{"formula": "Zn3SSe2", "sg": "I-4m2", "xc": "DFT (PBE)", "unit cell volume [Å³]": 271.1, "number of atoms in the cell": 12, "volume per atom [Å³]": 22.59}
{"formula": "Zr4SiBi2", "sg": "I4/mcm", "xc": "DFT (PBE)", "unit cell volume [Å³]": 653.5, "number of atoms in the cell": 28}
{"formula": "rock-salt GaTe", "sg": "Fm-3m", "xc": "PET-OMat-S (machine-learned potential)", "unit cell volume [Å³]": 207.8, "number of atoms in the cell": 8, "volume per atom [Å³]": 25.98}
{"formula": "Fe2SeTe", "sg": "P4/nmm", "xc": "PBE+D3(BJ)", "unit cell volume [Å³]": 150.7, "number of formula units Z": 2}
{"formula": "TaMn2Ga", "sg": "P4/mmm", "xc": "DFT (r2SCAN)", "unit cell volume [Å³]": 55.49, "number of atoms in the cell": 4}
{"formula": "LaRh2Ge2", "sg": "I4/mmm", "xc": "DFT (PBE)", "unit cell volume (10 atoms) [Å³]": 192.4, "volume per atom [Å³]": 19.24}
{"formula": "Zr4N3", "sg": "C2/m", "xc": "DFT (PBEsol)", "unit cell volume [Å³]": 189.6, "number of atoms in the cell": 14}
{"formula": "Hf2InB", "sg": "P63/mmc", "xc": "DFT (r2SCAN)", "unit cell volume (Z = 2) [Å³]": 151.8, "volume per atom [Å³]": 18.97}
{"formula": "PbHg2ZnSe4", "sg": "R3m", "xc": "hybrid DFT (HSE06)", "unit cell volume (hexagonal axes, 24 atoms) [Å³]": 720.7}
{"formula": "Mg4ZnS4Te", "sg": "I-4", "xc": "DFT (r2SCAN)", "unit cell volume [Å³]": 476.6, "number of formula units Z": 2}
{"formula": "ZnTe", "sg": "F-43m", "xc": "DFT (PBE)", "unit cell volume (8 atoms) [Å³]": 236.1}
{"formula": "C4H8N2O2Se", "sg": "P-1", "xc": "r2SCAN+D3(BJ)", "unit cell volume (34 atoms) [Å³]": 326.8}
{"formula": "MgSc2O", "sg": "R-3m", "xc": "DFT (r2SCAN)", "unit cell volume (hexagonal axes) [Å³]": 206.9, "number of atoms in the cell": 12}
{"formula": "HgGaO2", "sg": "P-1", "xc": "DFT (r2SCAN)", "unit cell volume [Å³]": 106.7, "number of atoms in the cell": 8, "volume per atom [Å³]": 13.34}
{"formula": "L12 HfIr3", "xc": "DFT (PBE)", "unit cell volume [Å³]": 62.34, "number of atoms in the cell": 4}
{"formula": "TiZrGe2Si2", "sg": "F222", "xc": "DFT (PBEsol)", "unit cell volume [Å³]": 380.1, "number of formula units Z": 4, "volume per atom [Å³]": 15.84}
{"formula": "C16H12Ag2N8", "sg": "P-1", "xc": "r2SCAN+rVV10", "unit cell volume [Å³]": 422.6, "number of atoms in the cell": 38, "volume per atom [Å³]": 11.12}
{"formula": "Sr2NdTaO6", "sg": "P2_1/c", "xc": "DFT (r2SCAN)", "unit cell volume (Z = 2) [Å³]": 295.8}
{"formula": "lanthanum fluoride selenide", "sg": "P6_3/mmc", "xc": "DFT (r2SCAN)", "unit cell volume (Z = 2) [Å³]": 127.4, "volume per atom [Å³]": 21.23}
{"formula": "YCo2Ni2Sn", "sg": "Cmmm", "xc": "PET-OMat-S (machine-learned potential)", "unit cell volume [Å³]": 182.9, "number of atoms in the cell": 12}
{"formula": "NaAgF6", "sg": "R-3", "xc": "DFT (r2SCAN)", "unit cell volume (hexagonal axes) [Å³]": 332.4, "number of atoms in the cell": 24}
{"formula": "EuSrAl2O5", "sg": "P4/mmm", "xc": "PBE+U", "unit cell volume (Z = 1) [Å³]": 110.2}
{"formula": "C4H6I2N2Zn", "sg": "Cmcm", "xc": "MACE-MPA-0+D3(BJ) (machine-learned potential)", "unit cell volume (60 atoms) [Å³]": 1048, "volume per atom [Å³]": 17.47}
{"formula": "PtNi3Al4", "sg": "Cmmm", "xc": "PET-OMat-S (machine-learned potential)", "unit cell volume (16 atoms) [Å³]": 203.5, "volume per atom [Å³]": 12.72}